Simulation summary

Q: What does PBEsol+DMFT give for cubic CrCd3Te4 in No. 215?
A: The maximum long-time d-shell magnetic moment in the paramagnetic phase is 4.346 Bohr magnetons and the instantaneous d-shell moment (maximum over sites) is 4.433 Bohr magnetons.

Task: estimate the PBEsol+DMFT result for tetragonal Ti8Mo2NiPt in No. 139 (+0.75% biaxial strain in the (100) plane).
Answer: maximum long-time d-shell magnetic moment in the paramagnetic phase 0.192 Bohr magnetons, instantaneous d-shell moment (maximum over sites) 1.757 Bohr magnetons and quasiparticle mass enhancement 1.189

Q: What does PBEsol+DMFT give for Cr4AsP in P4/mmm (1 + 1 superlattice) (remark: not the ground state)?
A: The maximum long-time d-shell magnetic moment in the paramagnetic phase is 2.021 Bohr magnetons and the instantaneous d-shell moment (maximum over sites) is 2.734 Bohr magnetons.

Q: What does PBEsol+DMFT give for NbRu2Al in Fm-3m?
A: The maximum long-time d-shell magnetic moment in the paramagnetic phase is 0.022 Bohr magnetons and the instantaneous d-shell moment (maximum over sites) is 1.649 Bohr magnetons.

Q: What does PBEsol+DMFT give for orthorhombic HfCoGa2 in No. 63?
A: The maximum long-time d-shell magnetic moment in the paramagnetic phase is 0.114 Bohr magnetons, the instantaneous d-shell moment (maximum over sites) is 1.397 Bohr magnetons and the quasiparticle mass enhancement is 1.202.

Q: What does PBEsol+DMFT give for tetragonal Co4Pt4Ni in No. 139?
A: The maximum long-time d-shell magnetic moment in the paramagnetic phase is 1.127 Bohr magnetons, the instantaneous d-shell moment (maximum over sites) is 1.742 Bohr magnetons and the quasiparticle mass enhancement is 2.447.

Task: estimate the PBEsol+DMFT result for C substituting for O (C(O)) (5-fold site) in tetragonal Ti4O5 in No. 87 (20% C).
Answer: maximum long-time d-shell magnetic moment in the paramagnetic phase 0.160 Bohr magnetons and instantaneous d-shell moment (maximum over sites) 1.448 Bohr magnetons

Task: estimate the PBEsol+DMFT result for orthorhombic Mo5Ni6Al in No. 71.
Answer: maximum long-time d-shell magnetic moment in the paramagnetic phase 0.132 Bohr magnetons, instantaneous d-shell moment (maximum over sites) 1.766 Bohr magnetons and quasiparticle mass enhancement 1.301